DFT results

tetragonal La2Rh4ZnGe3 in #115
functional: r2SCAN
field gradient Vzz (La): -3.45 ×10²¹ V/m²
field gradient's asymmetry (La): 0.38
quadrupole coupling size (La): 17.2 MHz
highest NQR line (La): 3.63 MHz
field gradient Vzz (Zn): 1.71 ×10²¹ V/m²
field gradient's asymmetry (Zn): 0.00

monoclinic Sr2Pd2Pb in #15
functional: r2SCAN
quadrupole coupling size (Pd): 170 MHz
highest NQR line (Pd): 49.5 MHz
field gradient Vzz (Pb): 7.30 ×10²¹ V/m²
field gradient's asymmetry (Pb): 0.61

monoclinic ErTmAg2S4 in #10
functional: r²SCAN+rVV10
distance to the next valence band: 0.00 eV

Ti2AlN(0001) on top of ZnGeO3(0001)
functional: r²SCAN+rVV10 with HSE06 band edges
remark: this method failed a lab check: a barrier's change between two metals on one substrate
electron barrier: -0.327 eV
hole barrier: 4.79 eV

rhombohedral yttrium scandate in #161
functional: MACE-MPA-0 (machine-learned potential)
volume: 13.2 Å³ per atom

CoSi on 3C-SiC(110)
functional: r²SCAN with HSE06 band edges
remark: this method failed its lab check
electron barrier: 0.73 eV
hole barrier: 1.49 eV
expt.: CoSi on SiC (α): Schottky barrier for electrons 1.05 eV (n-type, polycrystalline silicide contact)

monoclinic hafnium oxide, magnesium-magnesium pair (Mg_Hf–Mg_Hf)
functional: HSE06
metastable transition level above valence band (-2/-3): 2.15 eV
metastable transition level below conduction band (-2/-3): 3.53 eV

SrZrTeO6 in P312
functional: r2SCAN
bulk over shear modulus: 2.16
longitudinal sound speed: 5.55 km/s
transverse sound speed: 2.97 km/s
mean sound speed: 3.32 km/s
Debye temperature: 402 K
minimum lattice thermal conductivity: 1.1 W/(m K)